DFT results

With r2SCAN meta-GGA, we obtain for a dilute solid solution of copper in Ta6Hf2C7 in #212 a dissolution energy of copper of 2.98 eV, an E_sol(Cu) at the solubility limit of 2.98 eV, a ΔV_rel(Cu) of 8.5 Å3 and an excess of the dissolution enthalpy at saturation over its element-referenced value of 0.00 eV.

Calculations on a dilute solid solution of copper in MoTaC in #164 with r2SCAN meta-GGA yield a dissolution energy of copper of 2.09 eV, an E_sol(Cu) at the solubility limit of 2.09 eV, a ΔV_rel(Cu) of -1.3 Å3 and an excess of the dissolution enthalpy at saturation over its element-referenced value of 0.00 eV.

With r2SCAN meta-GGA, we obtain for a dilute solid solution of copper in MoTaB2 in #38 a dissolution energy of copper of 1.32 eV, an E_sol(Cu) at the solubility limit of 1.32 eV, a ΔV_rel(Cu) of 7.2 Å3 and an excess of the dissolution enthalpy at saturation over its element-referenced value of 0.00 eV.